Computed values

compound & symmetry & system & functional & result & measured \\
\hline
Cu3 Fe3 Zn2 & P4/mmm & - & r²SCAN, harmonic, at constant volume & harmonic heat capacity at 298 K by r2SCAN 187.2 J/(mol K) & - \\
Ba2 Ga1 Pt4 Sn3 & P-4m2 & - & r²SCAN & energy above hull 39 meV/atom; cohesive energy 4.79 eV/atom; states at Fermi level 0.60 per eV per atom; unenhanced Sommerfeld coefficient 14.0 mJ/(mol K²); density 10.43 g/cm³; formation energy with spin-orbit coupling -0.812 eV/atom & - \\
LuCo2 & Fd-3m & double counting: fixed, bands: pbesol, kelvin: 600 & PBEsol+DMFT at 600 K with a fixed double counting, paramagnetic & paramagnet's gap by DMFT 0.0 eV; mass enhancement by DMFT 1.47; electronic heat capacity coefficient γ by DMFT, per formula unit 9.0 mJ/(mol K²); paramagnet's largest lasting local moment along one axis by DMFT 0.26 μB; largest instantaneous local moment along one axis by DMFT 1.455 μB & LuCo2 (Fd-3m): band gap 0 eV (a metal, no gap), Sommerfeld coefficient 26.55 mJ/(mol K²) (zero field, at 0 K, low-temperature heat capacity) \\
Ni1 Si1 Zr1 & Pnma & - & GGA-PBEsol & lowest optical phonon at the zone centre (negative if imaginary) 143.1 cm⁻¹; mean linear thermal expansion coefficient at 300 K 7.982 10⁻⁶/K; mean Grüneisen parameter at 300 K 1.647; heat capacity at constant pressure at 300 K 68.22 J/(mol K); entropy at 298.15 K 77.04 J/(mol K) & - \\
Ba2MgZn3Si4 & P-4m2 & - & r²SCAN & energy above hull 53 meV/atom; cohesive energy 3.20 eV/atom; states at Fermi level 0.23 per eV per atom; unenhanced Sommerfeld coefficient 5.4 mJ/(mol K²); density 4.72 g/cm³ & - \\
Lu2Sc3S6 & C2/m & - & r²SCAN & energy above hull 0.0 meV/atom; cohesive energy 5.73 eV/atom; states at Fermi level 0.42 per eV per atom; unenhanced Sommerfeld coefficient 10.9 mJ/(mol K²); density 5.14 g/cm³ & - \\
Sr2IrSi & R3m & - & r²SCAN+rVV10 & energy above hull 17 meV/atom; cohesive energy 4.66 eV/atom; states at Fermi level 0.81 per eV per atom; unenhanced Sommerfeld coefficient 7.68 mJ/(mol K²); density 5.30 g/cm³; formation energy with spin-orbit coupling -0.578 eV/atom & - \\
CaPO3F·2H2O & P-1 & - & r²SCAN+rVV10 & vibrational entropy (50 K) 13 J/(mol K); vibrational entropy (100 K) 48 J/(mol K); vibrational entropy (200 K) 120 J/(mol K); vibrational entropy (298 K) 180 J/(mol K); vibrational entropy (600 K) 319 J/(mol K); vibrational entropy (1000 K) 442 J/(mol K) & - \\